Compound; Space group; Functional; Interband ε2 averaged over 800–2500 nm
V4GaC2S; P-6m2, No. 187; r²SCAN; 44